Computed values

crystal, symmetry, system, theory, result, experiment
Mo6GaSi, Pm-3, -, r2SCAN meta-GGA, d_NN(Mo–Mo) 2.44 Å; Mo–Si nearest-neighbor distance 2.74 Å; Mo–Ga nearest-neighbor distance 2.75 Å, -
BaPtBi3, Pmn21, -, r²SCAN+rVV10, real relative permittivity (n² − k²) at 633 nm 0.36; imaginary part of the dielectric function at 633 nm 18, -
rhombohedral KHCl2, "R-3m, #166", -, r²SCAN+D3(BJ), lowest zone-centre optic mode frequency (negative when imaginary) 90.48 cm⁻¹; average high-frequency dielectric constant 2.090; directionally averaged long-wavelength refractive index 1.446; birefringence Δn (n_e − n_o) 0.182, -
InGaO3, P61, "-3% uniaxial strain along [0001], other dimensions held", HSE06 hybrid DFT, "calculated direct gap E_g,dir 3.708 eV; E(ε) − E(0) 5.424 meV atom⁻¹; stress along the uniaxial loading direction (positive for tension) -3.380 GPa", "unstrained InGaO3 (β-Ga2O3 type, C2/m): band gap = 3.3 eV (approximate)"